Computed values

Crystal  Space group  Method  Conventional cell volume [Å³]  Number of formula units Z
Ta4CoMg6LiO18  P3, no. 143  r2SCAN+rVV10  311.7  1